According to r²SCAN + spin-orbit coupling, p-type carriers in cubic ordered In0.125Ga0.875Sb (space group F-43m, no. 216) (remark: The undoped crystal's own electrons and holes change the coefficient by 10 μV/K or more up to 10¹⁸ per cm³ at 300 K, up to 10¹⁹ at 600 K and up to 10¹⁹ at 900 K, and the second set's often at heavier doping and lower temperature too. Those values, of which some even have their sign reversed, hang on the gap, and on giving electrons and holes the same relaxation time. r2SCAN usually makes a gap too narrow. HSE06 gives these bands a gap of 0.42 eV) has a Seebeck coefficient (1e+18 cm⁻³ doping, 600 K) of -23 uV/K, a Seebeck coefficient (1e+19 cm⁻³ doping, 600 K) of 227 uV/K and a Seebeck coefficient (1e+20 cm⁻³ doping, 600 K) of 127 uV/K.
According to r²SCAN + spin-orbit coupling, n-type conduction in orthorhombic Ga2GeO5 (space group Cmcm, no. 63) has a Seebeck coefficient (1e+18 cm⁻³ doping, 600 K) of -420 uV/K, a Seebeck coefficient (1e+19 cm⁻³ doping, 600 K) of -229 uV/K and a Seebeck coefficient (1e+20 cm⁻³ doping, 600 K) of -79 uV/K.
According to r²SCAN + spin-orbit coupling, n-type conduction in orthorhombic SnZnAg2Te2S2 (space group Fmm2, no. 42) (remark: The undoped crystal's own electrons and holes change the coefficient by 10 μV/K or more up to 10¹⁹ per cm³ at 300 K, up to 10²⁰ at 600 K and up to 10²⁰ at 900 K, and the second set's often at heavier doping and lower temperature too. Those values, of which some even have their sign reversed, hang on the overlap, and on giving electrons and holes the same relaxation time. r2SCAN can close a real gap. HSE06 gives these bands a gap of 0.24 eV) has a Seebeck coefficient (1e+18 cm⁻³ doping, 600 K) of 9 uV/K, a Seebeck coefficient (1e+19 cm⁻³ doping, 600 K) of -7 uV/K, a Seebeck coefficient (1e+20 cm⁻³ doping, 600 K) of -93 uV/K and a Seebeck coefficient (1e+21 cm⁻³ doping, 600 K) of -56 uV/K.
According to HSE06, n-type conduction in hexagonal SnCuDy (space group P63/mmc, no. 194) has a Seebeck coefficient (1e+18 cm⁻³ doping, 600 K) of -7 uV/K, a Seebeck coefficient (1e+19 cm⁻³ doping, 600 K) of -7 uV/K, a Seebeck coefficient (1e+20 cm⁻³ doping, 600 K) of -7 uV/K and a Seebeck coefficient (1e+21 cm⁻³ doping, 600 K) of -6 uV/K.
According to r²SCAN + spin-orbit coupling, holes in scheelite-type CaMoO4 (space group I41/a) has a Seebeck coefficient (1e+18 cm⁻³ doping, 600 K) of 815 uV/K, a Seebeck coefficient (1e+19 cm⁻³ doping, 600 K) of 616 uV/K, a Seebeck coefficient (1e+20 cm⁻³ doping, 600 K) of 418 uV/K and a Seebeck coefficient (1e+21 cm⁻³ doping, 600 K) of 223 uV/K.
At the HSE06 + spin-orbit coupling level, p-type carriers in monoclinic Be2KB3O7 (space group C2/c, no. 15) shows a Seebeck coefficient (1e+18 cm⁻³ doping, 600 K) of 796 uV/K, a Seebeck coefficient (1e+19 cm⁻³ doping, 600 K) of 597 uV/K, a Seebeck coefficient (1e+20 cm⁻³ doping, 600 K) of 400 uV/K and a Seebeck coefficient (1e+21 cm⁻³ doping, 600 K) of 206 uV/K.
At the r²SCAN + spin-orbit coupling level, electrons in CaMgNiH4 (space group P213) shows a Seebeck coefficient (1e+18 cm⁻³ doping, 600 K) of -812 uV/K, a Seebeck coefficient (1e+19 cm⁻³ doping, 600 K) of -613 uV/K, a Seebeck coefficient (1e+20 cm⁻³ doping, 600 K) of -415 uV/K and a Seebeck coefficient (1e+21 cm⁻³ doping, 600 K) of -220 uV/K.
According to r²SCAN + spin-orbit coupling, p-type carriers in fcc scandium trihydride (remark: The undoped crystal's own electrons and holes change the coefficient by 10 μV/K or more up to 10²¹ per cm³ at 300 K, up to 10²¹ at 600 K and up to 10²¹ at 900 K, and the second set's often at heavier doping and lower temperature too. Those values, of which some even have their sign reversed, hang on the overlap, and on giving electrons and holes the same relaxation time. r2SCAN can close a real gap. HSE06 gives these bands no gap) has a Seebeck coefficient (1e+18 cm⁻³ doping, 600 K) of -9 uV/K, a Seebeck coefficient (1e+19 cm⁻³ doping, 600 K) of -9 uV/K, a Seebeck coefficient (1e+20 cm⁻³ doping, 600 K) of -8 uV/K and a Seebeck coefficient (1e+21 cm⁻³ doping, 600 K) of 3 uV/K.
According to r²SCAN + spin-orbit coupling, holes in ZnSe (space group R3m) has a Seebeck coefficient (1e+18 cm⁻³ doping, 600 K) of 599 uV/K, a Seebeck coefficient (1e+19 cm⁻³ doping, 600 K) of 402 uV/K, a Seebeck coefficient (1e+20 cm⁻³ doping, 600 K) of 214 uV/K and a Seebeck coefficient (1e+21 cm⁻³ doping, 600 K) of 76 uV/K.
At the HSE06 + spin-orbit coupling level, n-type conduction in tetragonal Ga2AuAgTe4 (space group I-4, no. 82) shows a Seebeck coefficient (1e+18 cm⁻³ doping, 600 K) of -242 uV/K and a Seebeck coefficient (1e+19 cm⁻³ doping, 600 K) of -97 uV/K.
According to r²SCAN + spin-orbit coupling, p-type carriers in half-Heusler SnPtTh (remark: The undoped crystal's own electrons and holes change the coefficient by 10 μV/K or more up to 10¹⁸ per cm³ at 600 K and up to 10¹⁹ at 900 K, and the second set's often at heavier doping and lower temperature too. Those values hang on the gap, and on giving electrons and holes the same relaxation time. HSE06 gives these bands a gap of 0.95 eV) has a Seebeck coefficient (1e+18 cm⁻³ doping, 600 K) of 627 uV/K, a Seebeck coefficient (1e+19 cm⁻³ doping, 600 K) of 469 uV/K, a Seebeck coefficient (1e+20 cm⁻³ doping, 600 K) of 276 uV/K and a Seebeck coefficient (1e+21 cm⁻³ doping, 600 K) of 107 uV/K.
According to r²SCAN + spin-orbit coupling, p-type carriers in monoclinic titanium niobium oxide (space group Cm, no. 8) (remark: The holes are so heavy that they may hop rather than move in bands, which the calculation assumes) has a Seebeck coefficient (1e+18 cm⁻³ doping, 600 K) of 743 uV/K, a Seebeck coefficient (1e+19 cm⁻³ doping, 600 K) of 544 uV/K, a Seebeck coefficient (1e+20 cm⁻³ doping, 600 K) of 345 uV/K and a Seebeck coefficient (1e+21 cm⁻³ doping, 600 K) of 137 uV/K.
According to HSE06 + spin-orbit coupling, holes in TlSbF6 (space group R-3m) has a Seebeck coefficient (1e+18 cm⁻³ doping, 600 K) of 810 uV/K, a Seebeck coefficient (1e+19 cm⁻³ doping, 600 K) of 612 uV/K, a Seebeck coefficient (1e+20 cm⁻³ doping, 600 K) of 413 uV/K and a Seebeck coefficient (1e+21 cm⁻³ doping, 600 K) of 213 uV/K.
At the HSE06 + spin-orbit coupling level, electrons in CuInGeSe4 (space group I-4) shows a Seebeck coefficient (1e+18 cm⁻³ doping, 600 K) of -371 uV/K, a Seebeck coefficient (1e+19 cm⁻³ doping, 600 K) of -188 uV/K and a Seebeck coefficient (1e+20 cm⁻³ doping, 600 K) of -91 uV/K.
According to HSE06 + spin-orbit coupling, n-type conduction in monoclinic hafnium oxide has a Seebeck coefficient (1e+18 cm⁻³ doping, 600 K) of -663 uV/K, a Seebeck coefficient (1e+19 cm⁻³ doping, 600 K) of -465 uV/K, a Seebeck coefficient (1e+20 cm⁻³ doping, 600 K) of -272 uV/K and a Seebeck coefficient (1e+21 cm⁻³ doping, 600 K) of -113 uV/K.
According to HSE06 + spin-orbit coupling, n-type conduction in chalcopyrite BeSiP2 has a Seebeck coefficient (1e+18 cm⁻³ doping, 600 K) of -578 uV/K, a Seebeck coefficient (1e+19 cm⁻³ doping, 600 K) of -381 uV/K, a Seebeck coefficient (1e+20 cm⁻³ doping, 600 K) of -192 uV/K and a Seebeck coefficient (1e+21 cm⁻³ doping, 600 K) of -66 uV/K.